Computed values

Task: estimate the r2SCAN meta-GGA result for Ti3PdC [Imma].
Answer: real part of the dielectric function at 633 nm 5.6 and imaginary part of the dielectric constant at a wavelength of 633 nm 19

Task: estimate the r2SCAN meta-GGA result for LiScGe [P-62m].
Answer: real part of the dielectric function at 633 nm 9.4 and imaginary part of the dielectric constant at a wavelength of 633 nm 25

Task: estimate the r2SCAN meta-GGA result for ScZr6In [P-6m2].
Answer: real part of the dielectric function at 633 nm -2.9 and imaginary part of the dielectric constant at a wavelength of 633 nm 25

Q: What does r2SCAN meta-GGA give for La2PdAgAs2O2 [P-4m2]?
A: The real part of the dielectric function at 633 nm is 8.0 and the imaginary part of the dielectric constant at a wavelength of 633 nm is 1.2.

Task: estimate the r2SCAN meta-GGA result for ordered Zr2In0.5Al0.5 [C2/m].
Answer: real part of the dielectric function at 633 nm 1.9 and imaginary part of the dielectric constant at a wavelength of 633 nm 20

Task: estimate the r2SCAN meta-GGA result for La2Au4AlGe3 [P-4m2].
Answer: real part of the dielectric function at 633 nm 3.1 and imaginary part of the dielectric constant at a wavelength of 633 nm 20

Q: What does r2SCAN meta-GGA give for LiB [P63/mmc]?
A: The real part of the dielectric function at 633 nm is -11 and the imaginary part of the dielectric constant at a wavelength of 633 nm is 7.1.

Task: estimate the r2SCAN meta-GGA result for RhAuIn2 [P4/mmm].
Answer: real part of the dielectric function at 633 nm -5.9 and imaginary part of the dielectric constant at a wavelength of 633 nm 17

Task: estimate the r2SCAN meta-GGA result for NiZnGe [P4/nmm].
Answer: real part of the dielectric function at 633 nm -0.58 and imaginary part of the dielectric constant at a wavelength of 633 nm 13

Q: What does r2SCAN+rVV10 give for Sb [Pm-3m]?
A: The real part of the dielectric function at 633 nm is -41 and the imaginary part of the dielectric constant at a wavelength of 633 nm is 9.4.

Task: estimate the r2SCAN meta-GGA result for BaPd2Ge2 [P4/nmm].
Answer: real part of the dielectric function at 633 nm -9.9 and imaginary part of the dielectric constant at a wavelength of 633 nm 10

Q: What does r2SCAN meta-GGA give for MgPd2PtB [P4/mmm]?
A: The real part of the dielectric function at 633 nm is -2.6 and the imaginary part of the dielectric constant at a wavelength of 633 nm is 31.

Task: estimate the r2SCAN meta-GGA result for Ba2Au2Zn3 [C2/m].
Answer: real part of the dielectric function at 633 nm -7.7 and imaginary part of the dielectric constant at a wavelength of 633 nm 17

Task: estimate the r2SCAN meta-GGA result for Ca5Sn4 [C2/m].
Answer: real part of the dielectric function at 633 nm 8.6 and imaginary part of the dielectric constant at a wavelength of 633 nm 21

Q: What does r2SCAN meta-GGA give for ScAgAs2 [P4/nmm]?
A: The real part of the dielectric function at 633 nm is 3.7 and the imaginary part of the dielectric constant at a wavelength of 633 nm is 21.

Task: estimate the r2SCAN meta-GGA result for CaMg2Ag3 [P4/mmm].
Answer: real part of the dielectric function at 633 nm -19 and imaginary part of the dielectric constant at a wavelength of 633 nm 10

Task: estimate the r2SCAN meta-GGA result for Y2BC2 [I4/mmm].
Answer: real part of the dielectric function at 633 nm 3.0 and imaginary part of the dielectric constant at a wavelength of 633 nm 8.5

Task: estimate the r2SCAN meta-GGA result for Pd4CuZn8 [Pmm2].
Answer: real part of the dielectric function at 633 nm -13 and imaginary part of the dielectric constant at a wavelength of 633 nm 12

Q: What does r2SCAN+rVV10 give for Y8Ge3AsTe3 [R-3m]?
A: The real part of the dielectric function at 633 nm is 6.8 and the imaginary part of the dielectric constant at a wavelength of 633 nm is 12.

Task: estimate the r2SCAN meta-GGA result for Sc4AlGe7 [I-4m2].
Answer: real part of the dielectric function at 633 nm -2.1 and imaginary part of the dielectric constant at a wavelength of 633 nm 21

Q: What does r2SCAN meta-GGA give for Zr6NbAu [I4/mmm]?
A: The real part of the dielectric function at 633 nm is -8.0 and the imaginary part of the dielectric constant at a wavelength of 633 nm is 28.

Q: What does r2SCAN meta-GGA give for Mg3Rh3Zn [Cmmm]?
A: The real part of the dielectric function at 633 nm is -3.3 and the imaginary part of the dielectric constant at a wavelength of 633 nm is 15.

Q: What does r2SCAN+rVV10 give for Sr2InSnN [P21/m]?
A: The real part of the dielectric function at 633 nm is 13 and the imaginary part of the dielectric constant at a wavelength of 633 nm is 11.

Q: What does r2SCAN meta-GGA give for Ti3RhIr2 [P4/mmm]?
A: The real part of the dielectric function at 633 nm is 9.9 and the imaginary part of the dielectric constant at a wavelength of 633 nm is 24.

Q: What does r2SCAN meta-GGA give for Ca4AuBi [P21/m]?
A: The real part of the dielectric function at 633 nm is -0.68 and the imaginary part of the dielectric constant at a wavelength of 633 nm is 11.

Task: estimate the r2SCAN meta-GGA result for ZrNiAuAl [P-6m2].
Answer: real part of the dielectric function at 633 nm 15 and imaginary part of the dielectric constant at a wavelength of 633 nm 14

Task: estimate the r2SCAN meta-GGA result for YSc3Ni8 [P3m1].
Answer: real part of the dielectric function at 633 nm -4.7 and imaginary part of the dielectric constant at a wavelength of 633 nm 25

Task: estimate the r2SCAN meta-GGA result for La2Ni4In5 [Fmmm].
Answer: real part of the dielectric function at 633 nm -1.9 and imaginary part of the dielectric constant at a wavelength of 633 nm 15

Task: estimate the r2SCAN meta-GGA result for ZrPt3 [P63/mmc].
Answer: real part of the dielectric function at 633 nm 13 and imaginary part of the dielectric constant at a wavelength of 633 nm 34

Task: estimate the r2SCAN meta-GGA result for Ba2Pd3In4Sn [P-4m2].
Answer: real part of the dielectric function at 633 nm -11 and imaginary part of the dielectric constant at a wavelength of 633 nm 14

Q: What does r2SCAN meta-GGA give for MgGaAl3 [P21/m]?
A: The real part of the dielectric function at 633 nm is -37 and the imaginary part of the dielectric constant at a wavelength of 633 nm is 37.

Q: What does r2SCAN meta-GGA give for Ag4Zn3 [P6/mmm]?
A: The real part of the dielectric function at 633 nm is -15 and the imaginary part of the dielectric constant at a wavelength of 633 nm is 22.